formula  symmetry  theory  mass per unit volume [g/cm³]  energy relative to competing phases [meV/atom]  density of states at the Fermi energy [per eV per atom]
Ba7NaO16  I4mm, #107  PBEsol  5.40  19  0.44